- PbNb3S6 in P63/mcm: r2SCAN total spin moment per formula unit 0.00 μB
- chalcopyrite ZnSiAs$_{2}$ in I-42d: HSE06+D3 total spin moment per formula unit 0.00 μB
- Mn2IrIn in F-43m: HSE06 (remark: not the ground state) total spin moment per formula unit 8.44 μB
- Ba$_{4}$AgPbP in P4/mmm: PBEsol total spin moment per formula unit 0.00 μB
- BeSe in P6$_{3}$/mmc: r²SCAN+rVV10 total spin moment per formula unit 0.00 μB
- Na$_{2}$Be$_{2}$F$_{7}$ in C2/m: r2SCAN total spin moment per formula unit 1.00 μB
- TbCrSe$_{3}$ in Pnma: r²SCAN+rVV10 (remark: 4f moments left out) total spin moment per formula unit 0.00 μB
- LiLa$_{4}$AuO$_{8}$ in Cmmm: r2SCAN total spin moment per formula unit 0.00 μB
- TiGe$_{5}$ in Pmma: r2SCAN total spin moment per formula unit 0.00 μB
- GaTeI in Pnnm: optB86b-vdW total spin moment per formula unit 0.00 μB
- TiVO$_{4}$ in Pmc2$_{1}$: PBEsol (remark: other calculations of this phase find no net moment) total spin moment per formula unit 1.00 μB
- TiMn$_{2}$Ni$_{3}$Sb$_{3}$ in Imm2: r2SCAN total spin moment per formula unit 9.0 μB
- Y$_{2}$Cr$_{2}$S$_{5}$ in Pbca: r²SCAN+rVV10 total spin moment per formula unit 0.00 μB
- V4Nb2MoWSe16 in Amm2: optB88-vdW (remark: another spin order may be lower) total spin moment per formula unit 3.82 μB
- Ga$_{4}$SbAs$_{3}$ in Pmn2$_{1}$: r²SCAN+rVV10 total spin moment per formula unit 0.00 μB
- AuCuFe$_{2}$Bi$_{2}$ in P-4m2: LDA (remark: another spin order may be lower) total spin moment per formula unit 4.94 μB